Calculated properties

With r2SCAN meta-GGA, we obtain for BaMg2S3 in Immm a total magnetic moment per atom of 0.00 μB/atom.
Calculations on CuFeTa2 in P4/mmm with HISS yield a total magnetic moment per atom of 0.29 μB/atom.
Calculations on Th3Y in Pm-3m with r2SCAN meta-GGA yield a total magnetic moment per atom of 0.00 μB/atom.
With DFT (PBEsol), we obtain for diplatinum silicide (Pt2Si) in I4/mmm a total magnetic moment per atom of 0.00 μB/atom.
Calculations on NiPoSbV2 in P-6m2 with r2SCAN meta-GGA yield a total magnetic moment per atom of 0.00 μB/atom.
With r2SCAN meta-GGA, we obtain for Ce2LaPd2Rh2Si4 in Immm a total magnetic moment per atom of 0.00 μB/atom.
With r2SCAN meta-GGA, we obtain for Pt2CuZn in P4/mmm a total magnetic moment per atom of 0.00 μB/atom.
Calculations on Mo3N2 in R-3m with HSE06+D3 yield a total magnetic moment per atom of 0.00 μB/atom.